DFT results

PBEsol predicts that a N$_{\mathrm{i}}^{×}$ center in fcc aluminium (supercell of 36 atoms) has a mean density of states in a window of roughly ±0.4 eV centred on E$_F$ of 0.402 states/eV per atom.

r2SCAN predicts that ordered ZrTa$_{0.5}$Nb$_{0.5}$CN (space group Pm) ((1,1) superlattice) has a mean density of states in a window of roughly ±0.4 eV centred on E$_F$ of 0.295 states/eV per atom.

r2SCAN gives HfMo$_2$N$_3$ (space group P$\bar{6}$m2) (under biaxial strain of -2.4% in the (0001) plane) a mean density of states in a window of roughly ±0.4 eV centred on E$_F$ of 0.370 states/eV per atom, an elastic strain energy of 23.49 meV per atom and a mean biaxial stress (tension positive) of -15.19 GPa.

revPBE gives TaNbN2 (space group P-6m2) (2 + 2 superlattice) a mean density of states in a window of roughly ±0.4 eV centred on E$_F$ of 0.093 states/eV per atom.

r2SCAN predicts that ordered ScAl$_{0.5}$Ga$_{1.5}$Sb$_3$ (space group Cm) (1.5 GPa) has a mean density of states in a window of roughly ±0.4 eV centred on E$_F$ of 0.414 states/eV per atom.

PBE predicts that a Mg$_{\mathrm{Si}}$ center (site 7 of 8) in Si$_4$GeC (space group Pm) (1/24 substitution) (remark: doubtful) has a mean density of states in a window of roughly ±0.4 eV centred on E$_F$ of 0.190 states/eV per atom.

optB88-vdW gives WMo2ReS8 (space group #156) (+2% biaxial strain in (0001), no Poisson relaxation) (remark: doubtful: the average over energy may be far from the value at the Fermi level itself, and can even change the other way) a mean density of states in a window of roughly ±0.4 eV centred on E$_F$ of 0.259 states/eV per atom.

PBEsol predicts that a neutral Ni vacancy (next to 2 Ag and 10 Ni) in Ni7Ag (space group Fm-3m) (32-atom cell) has a mean density of states in a window of roughly ±0.4 eV centred on E$_F$ of 1.541 states/eV per atom, a spin polarization P close to the Fermi level of -58.22 %, a total magnetization of the cell of 14.87 μB and a largest on-site spin moment of 0.630 μB.

PBEsol gives Na (elemental sodium) (space group R$\bar{3}$m) a mean density of states in a window of roughly ±0.4 eV centred on E$_F$ of 0.473 states/eV per atom.

AM05 predicts that a Si$_{\mathrm{Hf}}^{×}$ center in FeB-type hafnium monosilicide (supercell of 32 atoms) has a mean density of states in a window of roughly ±0.4 eV centred on E$_F$ of 0.351 states/eV per atom.

PBE predicts that a Zr$_{\mathrm{Nb}}^{×}$ center in ZrNb$_3$B$_8$ (space group P6/mmm) (supercell of 24 atoms) has a mean density of states in a window of roughly ±0.4 eV centred on E$_F$ of 0.283 states/eV per atom.

PBEsol gives L12 PdAu3 (space group Pm-3m) (remark: doubtful) a mean density of states in a window of roughly ±0.4 eV centred on E$_F$ of 0.351 states/eV per atom.